According to r2SCAN+rVV10, GaZrBr<sub>7</sub> (Pc) has a cell volume V of 641.9 Å³ and a number of formula units Z of 2.
According to HSE06, CdS (R3m) has a cell volume V (hexagonal axes) of 765.0 Å³ and a number of formula units Z of 15.
At the r²SCAN level, LaCo2Ge2 (I4/mmm) shows a cell volume V (10 atoms) of 170.0 Å³.
At the r²SCAN level, KAg3F6 (Cmmm) shows a cell volume V (Z = 2) of 327.7 Å³.
At the GGA-PBEsol level, RuPt3Al4 (P4/mmm) shows a cell volume V of 111.5 Å³ and a number of formula units Z of 1.
At the r²SCAN level, HfTiPt2 (Amm2) shows a cell volume V (8 atoms) of 140.2 Å³.
At the GGA-PBEsol level, ordered Si<sub>0.5</sub>Ge<sub>0.5</sub> (Cm) shows a cell volume V of 255.6 Å³, a number of atoms in the cell of 12 and a volume per atom of 21.30 Å³.
According to PET-OMAD-S (machine-learned potential), NaGe<sub>2</sub> (P-3m1) has a cell volume V (Z = 1) of 70.21 Å³.
According to r²SCAN, MgCuZn<sub>2</sub>Se<sub>4</sub> (I-42m) has a cell volume V of 368.0 Å³ and a number of formula units Z of 2.
According to r²SCAN, RuPt (Pmma) has a cell volume V (4 atoms) of 57.63 Å³ and a volume per atom of 14.41 Å³.
At the r²SCAN level, SrOs<sub>2</sub>O<sub>7</sub> (Cmcm) shows a cell volume V of 494.0 Å³, a number of atoms in the cell of 40 and a volume per atom of 12.35 Å³.
At the r²SCAN level, YTeF (C2/m) shows a cell volume V of 293.8 Å³ and a number of formula units Z of 4.